Crystal  Symmetry  Functional  Remark  Result
KCoO2  C2/c  r²SCAN+U  -  magnetic moment per formula unit 0.00 μB
intermetallic Pd2HfIn  #225  BEEF-vdW  -  total spin moment per formula unit 0.00 μB
VOF  #2  r²SCAN+U  the magnetic order is undecided  total magnetic moment 0.00 μB per formula unit
intermetallic RhCoAl2  #12  DFT (PBEsol)  not the ground state  magnetic moment 0.64 μB/formula unit
cesium vanadium chloride CsVCl3  #194  N12  doubtful: the run may have ended in a false, metastable or unconverged electronic or spin state; other calculations of this phase find no net moment  net moment per formula unit 2.2 μB
lithium cadmium indium sulfide LiCdInS3  #12  HSE06+D3  -  net moment 0.00 μB/formula unit
zirconium boride ZrB8  #164  r2SCAN meta-GGA  -  magnetic moment 0.00 μB/formula unit
intermetallic MgCoRhAl  #216  r2SCAN meta-GGA  -  net magnetic moment per formula unit 0.00 μB
NaLiSb2O4  #7  DFT (PBE)  -  magnetic moment per formula unit 0.00 μB
sodium lithium iodide NaLi3I4  #31  r²SCAN+rVV10  -  total spin moment 0.00 μB per formula unit
D022 NbAl3  -  r²SCAN+rVV10  -  net moment 0.00 μB/formula unit
molybdenum oxide Mo2O5  #59  r²SCAN+U  -  total spin moment 0.00 μB per formula unit